First-principles data

Tl<sub>2</sub>BaTe<sub>2</sub> (#164); r2SCAN+rVV10; cell volume: 200.5 Å³; number of formula units Z: 1
Fe2Pd3Pt (Cmcm); r²SCAN; cell volume: 342.5 Å³; number of formula units Z: 4
ZnTiSb<sub>2</sub>O<sub>6</sub> (#1); r²SCAN; cell volume: 135.8 Å³; number of formula units Z: 1; volume per atom: 13.58 Å³
Fe<sub>4</sub>Co<sub>3</sub> (#8); r²SCAN; cell volume: 159.9 Å³; number of atoms in the cell: 14
NaCuZnS<sub>2</sub> (#156); r²SCAN; cell volume (5 atoms): 90.70 Å³; volume per atom: 18.14 Å³
MnIrSn (F-43m); PBE; cell volume (Z = 4): 232.1 Å³
Li<sub>2</sub>H<sub>3</sub>IO<sub>6</sub> (#11); r2SCAN+rVV10; cell volume (24 atoms): 216.0 Å³
Cr2HfTiN4 (P2/m); PET-OMat-S (machine-learned potential); cell volume: 77.72 Å³; number of formula units Z: 1
Sr<sub>5</sub>As<sub>3</sub> (#193); r2SCAN+rVV10; cell volume (16 atoms): 501.1 Å³
Mg<sub>2</sub>Y<sub>6</sub>Ga<sub>3</sub>Si (#107); HSE06; cell volume (24 atoms): 573.8 Å³; volume per atom: 23.91 Å³
BaPd<sub>4</sub>Al<sub>8</sub> (#139); r²SCAN; cell volume (26 atoms): 441.7 Å³
Co2GeSi (P21); PBE; cell volume: 93.64 Å³; number of formula units Z: 2